Computed values

AgAuI2 [P3m1] was studied in PBE+D3(BJ) (remark: doubtful), where its harmonic mean of the directional hole effective masses equals 0.951 m_0.